Simulation summary

Calculations on orthorhombic dierbium trisulfide (space group Pnma) with a photovoltaic cell's simulation (drift-diffusion, with HSE06's gap and AMSET on r2SCAN's bands) yield a cell efficiency under the laser at 450 nm of 28.0 %, a fill factor under the laser at 450 nm of 82 %, a short-circuit current per watt under the laser at 450 nm of 352 mA/W and an open-circuit voltage under the laser at 450 nm of 0.97 V.